DFT results

Q: What does DFT-HSE06 give for a 2D sheet of monoclinic TaInOBr<sub>4</sub> (space group C2, No. 5) (thickness of 4 layers)?
A: The calculated lowest direct band-gap energy E<sub>dir</sub> is 1.957 eV and the hole eff. mass (directional harmonic avg.) is 0.410 m0.

Q: What does r2SCAN+U give for Ca3CoScO6 (space group R-3c)?
A: The mean Ca on-site force constant is 132 N/m, the mean Co on-site force constant is 500 N/m, the mean Sc on-site force constant is 310 N/m and the mean O on-site force constant is 187 N/m.